Computed values

r2SCAN gives the Y-Mg-Au-Ga compound Y<sub>3</sub>Mg<sub>3</sub>Au<sub>2</sub>Ga (space group P-62m, hexagonal) a number of electrons in occupied 4p states per Ga atom of 3.4 and a mean energy of the filled gallium 4p states measured from the Fermi level of -2.09 eV.
r2SCAN predicts that AgPN<sub>2</sub> (space group I-42d, tetragonal) has a number of electrons in occupied 4d states per Ag atom of 9.9, an occupied Ag 4d band centre relative to the VBM of -2.59 eV, a number of electrons in occupied 3p states per P atom of 1.4, an occupied P 3p band centre relative to the VBM of -7.66 eV, a number of electrons in occupied 2p states per N atom of 4.4 and an occupied N 2p band centre relative to the VBM of -4.21 eV.
r2SCAN predicts that HfZrTiPd<sub>4</sub>As<sub>4</sub> (space group Pm, monoclinic) has a number of electrons in occupied 5d states per Hf atom of 3.0, a mean energy of the filled hafnium 5d states measured from the Fermi level of -3.20 eV, a number of electrons in occupied 4d states per Zr atom of 3.0, a mean energy of the filled zirconium 4d states measured from the Fermi level of -2.97 eV, a number of electrons in occupied 3d states per Ti atom of 2.9 and a mean energy of the filled titanium 3d states measured from the Fermi level of -2.22 eV.
r2SCAN gives CdGaAlS4 (space group I-4) a number of electrons in occupied 3p states per S atom of 4.8 and an occupied S 3p band centre relative to the VBM of -1.82 eV.
r2SCAN+rVV10 predicts that C<sub>22</sub>H<sub>26</sub>F<sub>6</sub>N<sub>6</sub>O<sub>8</sub>PtS<sub>2</sub> (space group P-1, triclinic) has a number of electrons in occupied 2p states per N atom of 3.8, an occupied N 2p band centre relative to the VBM of -6.02 eV, a number of electrons in occupied 1s states per H atom of 0.6, an occupied H 1s band centre relative to the VBM of -6.10 eV, a number of electrons in occupied 5d states per Pt atom of 8.4 and an occupied Pt 5d band centre relative to the VBM of -2.18 eV.
r2SCAN gives KReO<sub>4</sub> (potassium perrhenate) (space group I4<sub>1</sub>/a, tetragonal) a number of electrons in occupied 3p states per K atom of 6.0, an occupied K 3p band centre relative to the VBM of -10.11 eV, a number of electrons in occupied 5d states per Re atom of 3.9, an occupied Re 5d band centre relative to the VBM of -3.87 eV, a number of electrons in occupied 2p states per O atom of 4.7 and an occupied O 2p band centre relative to the VBM of -1.68 eV.
r2SCAN+rVV10 predicts that C<sub>28</sub>H<sub>16</sub>Cu<sub>2</sub>F<sub>8</sub>N<sub>2</sub>O<sub>10</sub> (space group P-1, triclinic) has a number of electrons in occupied 2p states per C atom of 2.4, an occupied C 2p band centre relative to the VBM of -5.51 eV, a number of electrons in occupied 2p states per O atom of 4.8, an occupied O 2p band centre relative to the VBM of -3.92 eV, a number of electrons in occupied 2p states per F atom of 5.2 and an occupied F 2p band centre relative to the VBM of -6.51 eV.
r2SCAN predicts that Ni2In-type MnNiGe has a number of electrons in occupied 4p states per Ge atom of 3.3 and a mean energy of the filled germanium 4p states measured from the Fermi level of -4.37 eV.
r2SCAN predicts that the Fe-Co-Ni-Al compound FeCoNiAl (space group F-43m, cubic) has a number of electrons in occupied 3p states per Al atom of 2.8 and a mean energy of the filled aluminum 3p states measured from the Fermi level of -4.20 eV.
r2SCAN+U gives NiHfTeO<sub>6</sub> (space group P-31c, trigonal) a number of electrons in occupied 3d states per Ni atom of 8.2, an occupied Ni 3d band centre relative to the VBM of -2.67 eV, a number of electrons in occupied 5d states per Hf atom of 1.6, an occupied Hf 5d band centre relative to the VBM of -3.39 eV, a number of electrons in occupied 5s states per Te atom of 0.7 and an occupied Te 5s band centre relative to the VBM of -9.36 eV.
r2SCAN predicts that Y7AsS5 (space group Cmcm) has a number of electrons in occupied 4d states per Y atom of 2.2, a number of electrons in occupied 4s states per As atom of 1.5, a mean energy of the filled arsenic 4s states measured from the Fermi level of -11.34 eV, a number of electrons in occupied 4p states per As atom of 3.9, a mean energy of the filled arsenic 4p states measured from the Fermi level of -3.37 eV and a number of electrons in occupied 3p states per S atom of 4.6.
r2SCAN gives barium zinc chromium oxide (BaZnCr<sub>2</sub>O<sub>8</sub>) (space group R-3, rhombohedral) a number of electrons in occupied 2p states per O atom of 4.8 and an occupied O 2p band centre relative to the VBM of -2.15 eV.
r2SCAN predicts that Sr3Pd8Ag (space group R3m) has a number of electrons in occupied 4d states per Pd atom of 9.5, a mean energy of the filled palladium 4d states measured from the Fermi level of -2.50 eV, a number of electrons in occupied 4d states per Ag atom of 9.9 and a mean energy of the filled silver 4d states measured from the Fermi level of -4.35 eV.
r2SCAN+rVV10 gives Cs2KAuO2 (space group P42/mnm) a number of electrons in occupied 2p states per O atom of 5.2 and an occupied O 2p band centre relative to the VBM of -1.85 eV.
r2SCAN+rVV10 gives Ba8Bi5F (space group I-4) a number of electrons in occupied 2p states per F atom of 5.8 and an occupied F 2p band centre relative to the VBM of -4.81 eV.
r2SCAN gives the Mo-Cr-Mn-Ga compound MoCrMnGa (space group F-43m, cubic) a number of electrons in occupied 4d states per Mo atom of 5.4, a mean energy of the filled molybdenum 4d states measured from the Fermi level of -2.70 eV, a number of electrons in occupied 3d states per Cr atom of 5.0, a mean energy of the filled chromium 3d states measured from the Fermi level of -2.17 eV, a number of electrons in occupied 3d states per Mn atom of 5.6 and a mean energy of the filled manganese 3d states measured from the Fermi level of -2.89 eV.